We ran r²SCAN on CaMnAl11 (space group C2/m) and found that its modulus of the manganese nuclear quadrupole coupling e²Qq/h is 11.2 MHz and its highest pure quadrupole resonance frequency of manganese is 3.34 MHz. When Ca2ScHfAs4 (space group No. 10) is calculated with r²SCAN, the modulus of the hafnium nuclear quadrupole coupling e²Qq/h is 253 MHz and the highest pure quadrupole resonance frequency of hafnium is 50.1 MHz.